Simulation summary

Compound, Space group, Case, Method, ε∞ (AMSET input)
BaSe2S, P21, "temperature: 600, bands: hse06, carriers: electrons, doping: 19", perturbation theory (r2SCAN), 6.8
ordered Ga0.5Al0.5N, P3m1, -, perturbation theory (r2SCAN), 4.8
MgSb2Te4, R-3m, -, perturbation theory (r2SCAN), 19.9
Be2AsN3, Imm2, "temperature: 300, bands: hse06, carriers: holes, doping: 19", perturbation theory (r2SCAN), 4.9
Ag2CdSnSe4, Pc, -, perturbation theory (r2SCAN), 8.3
KMgBO3, P213, -, perturbation theory (r2SCAN), 2.4
monoclinic Ga2Se3, -, -, perturbation theory (r2SCAN), 6.9
Ca2Pb, Pnma, "temperature: 600, bands: hse06, carriers: electrons, doping: 19", perturbation theory (r2SCAN), 15.8